DFT results

Compound  Space group  Functional  r2SCAN electronic dielectric constant
potassium thioantimonate (K3SbS4)  I-43m  r2SCAN  3.80